Calculated properties

Calculations on Zr₅In in P6̄2m, #189 with optB86b-vdW yield a volume of the conventional unit cell of 135.0 Å³ and a number of formula units Z of 1.